Q: What does r²SCAN give for Li2Pb (I4/mmm, No. 139)?
A: The density is 6.17 g/cm3, the cohesive energy (E_coh) is 2.36 eV atom⁻¹ and the N(EF) is 0.256 per eV per atom.

Task: estimate the r2SCAN+U result for MnCrGeO6 (Pnc2, No. 30).
Answer: density 5.52 g/cm3 and energy relative to competing phases 53 meV atom⁻¹